Al7As3P2Sb2 (R3m, #160) by PBEsol -> electron effective mass 0.34 mₑ
F4LaRb (P4/mmm, #123) by r²SCAN -> electron effective mass 6.90 mₑ
SSeSn6Te4 (P3m1, #156) by vdW-DF-cx (remark: doubtful: the gap is so narrow that the bands may be inverted) -> electron effective mass 0.17 mₑ
ordered Sb2Se0.75S2.25 (P-1, #2) by r2SCAN+rVV10 -> electron effective mass 0.44 mₑ
Hg3Zn4Te7 (I-4m2) by TASK -> electron effective mass 0.08 mₑ
InGa7Se5S3 (P3m1), at 1.5 GPa by GLLB-SC -> electron effective mass 0.19 mₑ
Fe2HfO6Sn (P1, #1) by r2SCAN+U -> electron effective mass 0.40 mₑ
Ag2Cl6Te (R3, #146), R3 configuration, 33% heteroatomic pairs by r2SCAN+D3(BJ) (remark: doubtful) -> electron effective mass 2.67 mₑ
AsInLi2S4 (Imma, #74) by r²SCAN -> electron effective mass 0.55 mₑ
Ag2CuTaTe4 (P-42m) by r²SCAN -> electron effective mass 1.03 mₑ
Ba2Fe3O8Y (P4/mmm, #123) by r2SCAN+U -> electron effective mass 3.30 mₑ
CrIn3O6 (P21/c, #14) by r2SCAN+U -> electron effective mass 0.27 mₑ
spinel Ga2MnO4 by r2SCAN+U -> electron effective mass 0.30 mₑ
Cs2NbBr4F2 (C2/m) by r2SCAN+rVV10 -> electron effective mass 26.00 mₑ
HgI4Li2 (P-42m, #111) by r²SCAN -> electron effective mass 0.27 mₑ
C6H6N2O2Se (P-1, #2) by SG4 -> electron effective mass 2.37 mₑ
Sm3Tb5N8 (R-3m) by r²SCAN -> electron effective mass 0.16 mₑ
ordered Mg0.5Zn0.5S (P-4m2, #115) by r²SCAN -> electron effective mass 0.25 mₑ
BCdH5 (C2/c, #15), biaxial ε_∥ = -1.5%, (001) plane by LDA -> electron effective mass 0.54 mₑ
Ag2ZrTeO6 (R3) by r²SCAN -> electron effective mass 0.39 mₑ
NpO6Ti2 (C2/m, #12) by r²SCAN -> electron effective mass 14.00 mₑ
NbF5 (Pnma) by r2SCAN+rVV10 -> electron effective mass 4.90 mₑ
Se2SnSr (R-3m, #166) by r2SCAN+rVV10, without spin-orbit coupling -> electron effective mass 0.27 mₑ
BAl3P3As (Pmm2) by PBEsol -> electron effective mass 0.39 mₑ
NaAg2ScBr6 (R3) by r2SCAN+rVV10 -> electron effective mass 4.50 mₑ
KAgTeCl6 (P312) by r2SCAN+rVV10 -> electron effective mass 2.00 mₑ
santite (KB5O6(OH)4·2H2O) by r2SCAN+rVV10 -> electron effective mass 0.60 mₑ
Mo3S4Se2 (Cm, #8) by r2SCAN+rVV10 (remark: doubtful) -> electron effective mass 0.61 mₑ
C10H5BrO3 (P-1, #2) by r2SCAN+rVV10 -> electron effective mass 4.40 mₑ
As2In5P2Sb (C2, #5) by r²SCAN -> electron effective mass 0.03 mₑ
Pb5Cu(SeO3)4Cl4 (C2/c) by r²SCAN -> electron effective mass 14.00 mₑ
F6I2Rb3W (C2/m, #12) by r2SCAN+U -> electron effective mass 42.00 mₑ